First-principles data

Compound & Space group & Method & Result \\
\hline
Li2CrO3 & C2/m & r2SCAN+U & volume of the unit cell 200.6 Å³; number of formula units Z 4 \\
Cu2 Se2 Sn1 Te2 Zn1 & Fmm2, #42 & PBEsol & volume of the unit cell (32 atoms) 808.0 Å³; volume per atom 25.25 Å³ \\